First-principles data

## B2 VRu [Pm-3m]
r2SCAN results
volume of the conventional unit cell (Z = 1): 26.63 Å³

## PrSbO4 [P21/c, No. 14]
r²SCAN+rVV10 results
volume of the conventional unit cell (24 atoms): 321.8 Å³

## Hf2ZnN [R-3m]
PET-OMAD-S (machine-learned potential) results
volume of the conventional unit cell (hexagonal axes): 180.1 Å³
number of atoms in the cell: 12
volume per atom: 15.01 Å³

## Fe4Pt2CuGa [I4/mmm]
r2SCAN results
volume of the conventional unit cell: 210.1 Å³
number of formula units Z: 2
volume per atom: 13.13 Å³

## BiTiTaO6 [P-31c, No. 163]
r2SCAN results
volume of the conventional unit cell: 233.3 Å³
number of atoms in the cell: 18

## Cu2TiS3 [C2/m, No. 12]
r2SCAN results
volume of the conventional unit cell (Z = 4): 410.9 Å³
volume per atom: 17.12 Å³

## hcp Hf [P63/mmc, No. 194]
PBEsol results
remark: doubtful
volume of the conventional unit cell (2 atoms): 43.09 Å³
volume per atom: 21.55 Å³

## TaSe2 [R-3m, No. 166]
rev-vdW-DF2 results
volume of the conventional unit cell (hexagonal axes, 9 atoms): 203.6 Å³
volume per atom: 22.63 Å³

## Cr3Mo3Sn2 [R-3]
PBEsol results
volume of the conventional unit cell (hexagonal axes, Z = 6): 712.0 Å³

## CuMg4O5 [P-1]
r²SCAN+U+rVV10 results
volume of the conventional unit cell: 92.80 Å³
number of formula units Z: 1

## La4Ru4AlGa [C2, No. 5]
TM results
volume of the conventional unit cell: 431.1 Å³
number of formula units Z: 2

## rhombohedral Al4C3 [R-3m, No. 166]
PET-OMat-S+D3(BJ) (machine-learned potential) results
volume of the conventional unit cell (hexagonal axes): 238.7 Å³
number of formula units Z: 3

## InGaPAs [R3m, No. 160]
PBE results
volume of the conventional unit cell (hexagonal axes): 302.5 Å³
number of formula units Z: 3
volume per atom: 25.21 Å³

## CaY2Ge4O12 [Cmme, No. 67]
r²SCAN+rVV10 results
volume of the conventional unit cell (76 atoms): 1009 Å³

## Zr2TiCu3 [P4/mmm, No. 123]
HSEsol results
volume of the conventional unit cell (6 atoms): 96.55 Å³

## HfSnS4 [P-4m2, No. 115]
PBEsol results
volume of the conventional unit cell: 124.9 Å³
number of formula units Z: 1

## TaW2Mo [Imm2, No. 44]
LDA results
volume of the conventional unit cell: 126.3 Å³
number of atoms in the cell: 8

## CoPdCu [Imm2]
MACE-MPA-0 (machine-learned potential) results
volume of the conventional unit cell: 77.99 Å³
number of atoms in the cell: 6

## In2SbP [I-42d]
r²SCAN+rVV10 results
volume of the conventional unit cell (16 atoms): 474.9 Å³

## CoPtSi2 [Pmc21, No. 26]
r²SCAN+rVV10 results
volume of the conventional unit cell: 104.7 Å³
number of formula units Z: 2

## RePt3O6 [Cmmm, No. 65]
HSE06 results
volume of the conventional unit cell: 223.5 Å³
number of formula units Z: 2
volume per atom: 11.18 Å³

## omega-Ti
AM05 results
volume of the conventional unit cell: 49.45 Å³
number of atoms in the cell: 3

## TaNb3Se8 [P2/m]
PBEsol results
volume of the conventional unit cell (12 atoms): 255.5 Å³
volume per atom: 21.29 Å³

## La2Pd2GeAs [P-6m2, No. 187]
PET-OMAD-S (machine-learned potential) results
volume of the conventional unit cell (Z = 1): 131.6 Å³

## HfPdNiGa [F-43m, No. 216]
r²SCAN+rVV10 results
volume of the conventional unit cell: 237.8 Å³
number of atoms in the cell: 16

## β-HgS
PET-OMat-S (machine-learned potential) results
volume of the conventional unit cell (Z = 4): 215.8 Å³
volume per atom: 26.98 Å³

## Pt3Rh2CuAl6 [Cmmm, No. 65]
vdW-DF-C09 results
volume of the conventional unit cell (Z = 2): 334.1 Å³

## Ga5BSb6 [Pmm2, No. 25]
r2SCAN results
volume of the conventional unit cell: 322.0 Å³
number of formula units Z: 1

## Zn4Cd2SnO8 [I4/mmm, No. 139]
r2SCAN results
volume of the conventional unit cell: 358.5 Å³
number of formula units Z: 2

## NbC [P-6m2, No. 187]
PBE results
volume of the conventional unit cell: 23.28 Å³
number of atoms in the cell: 2

## CaAg2S2 [P-3m1, No. 164]
r2SCAN results
volume of the conventional unit cell: 103.6 Å³
number of formula units Z: 1

## TlInSe2 [P63/mmc, No. 194]
r2SCAN results
volume of the conventional unit cell (Z = 2): 218.6 Å³
volume per atom: 27.33 Å³